DFT results

## RbCu3F6 in C2
r2SCAN meta-GGA results
formation enthalpy: -1.93 eV per atom